With r2SCAN+rVV10, we obtain for Ag3(CO3)2 (P-1) (at 300 K) a median group velocity of heat-carrying phonons along the direction of lowest thermal conductivity of 1.0 km/s and a median relaxation time τ of the heat carriers in the most thermally resistive direction of 4.0 ps.

With r2SCAN, we obtain for orthorhombic Ca₂ScAlS₅ (calcium scandium aluminum sulfide) (Cmc2₁) (temp. 300 K) a median group velocity of heat-carrying phonons along the direction of lowest thermal conductivity of 2.4 km/s and a median relaxation time τ of the heat carriers in the most thermally resistive direction of 8.0 ps.

With r2SCAN+rVV10, we obtain for monoclinic IrSbS₄ (C2/m) (temp. 300 K) a median group velocity of heat-carrying phonons along the direction of lowest thermal conductivity of 1.1 km/s and a median relaxation time τ of the heat carriers in the most thermally resistive direction of 100 ps.

With r2SCAN, we obtain for orthorhombic BiScO₄ (bismuth scandium oxide) (Cmmm) (temp. 300 K) a median phonon group velocity (heat-carrying modes, κ_max direction) of 3.0 km/s and a median heat-carrier lifetime in the most thermally conductive direction of 12 ps.

Calculations on α-germanium selenide (temp. 300 K) with r2SCAN+rVV10 yield a median group velocity of heat-carrying phonons along the direction of lowest thermal conductivity of 1.1 km/s and a median relaxation time τ of the heat carriers in the most thermally resistive direction of 21 ps.

Calculations on tetragonal SrAl₂Te₄ (strontium aluminum telluride) (P4/nbm) (temp. 600 K) with r2SCAN+rVV10 yield a median phonon group velocity (heat-carrying modes, κ_max direction) of 1.5 km/s and a median heat-carrier lifetime in the most thermally conductive direction of 5.9 ps.

Calculations on BaGd2O4 (Pnma) (at 600 K) with r2SCAN yield a median phonon group velocity (heat-carrying modes, κ_max direction) of 1.9 km/s and a median heat-carrier lifetime in the most thermally conductive direction of 2.6 ps.

Calculations on trigonal CaRu₂O₆ (calcium ruthenium oxide) (P-31m) (temp. 600 K) with r2SCAN yield a median group velocity of heat-carrying phonons along the direction of lowest thermal conductivity of 1.6 km/s and a median relaxation time τ of the heat carriers in the most thermally resistive direction of 5.4 ps.

With r2SCAN+rVV10, we obtain for orthorhombic SrGa₂Te₂Se₂ (Cccm) (temp. 300 K) a median phonon group velocity (heat-carrying modes, κ_max direction) of 1.5 km/s and a median heat-carrier lifetime in the most thermally conductive direction of 11 ps.

With r2SCAN+rVV10, we obtain for PdTe2 (P-3m1) (at 300 K) a median group velocity of heat-carrying phonons along the direction of lowest thermal conductivity of 0.96 km/s and a median relaxation time τ of the heat carriers in the most thermally resistive direction of 12 ps.

With r2SCAN+U, we obtain for In2CrF6 (P-1) (at 300 K) a median phonon group velocity (heat-carrying modes, κ_max direction) of 1.6 km/s and a median heat-carrier lifetime in the most thermally conductive direction of 3.7 ps.

With r2SCAN, we obtain for SrPbCdO2Br2 (Cm) (at 300 K) a median group velocity of heat-carrying phonons along the direction of lowest thermal conductivity of 1.1 km/s and a median relaxation time τ of the heat carriers in the most thermally resistive direction of 12 ps.